Y₂Pd₄AlSn₃ (P4̄m2) was studied in r2SCAN, where its Sn 5s PDOS per atom integrated over occupied states equals 1.3, its occupied Sn 5s band centre relative to EF equals -8.03 eV, its Sn 5p PDOS per atom integrated over occupied states equals 2.9 and its occupied Sn 5p band centre relative to EF equals -3.10 eV.
Within r2SCAN, Sc₂NbRu₃ (Cmmm) (remark: metallic, and in good metals electrons carry most of the heat) is found to have a ratio of bulk modulus to shear modulus of 2.02, a longitudinal sound velocity of 6.05 km s⁻¹, a transverse wave speed cT of 3.31 km s⁻¹, an average sound speed v_avg of 3.69 km s⁻¹, a characteristic Debye temperature Θ of 435 K and a lower limit of lattice thermal conductivity of 1.1 W m⁻¹ K⁻¹.
K₂NaUBr₈ (P2/m) was studied in r²SCAN+U shifted to the HSE06 gap, where its real part of the refractive index at 589 nm with the electric field 32° off the a axis equals 1.67, its RI at 589 nm (along b) equals 1.85 and its refractive index (589 nm, 35° from c) equals 1.92.
Within LDA, CaOBr (C2/m) is found to have a computed minimum direct band gap of 2.744 eV.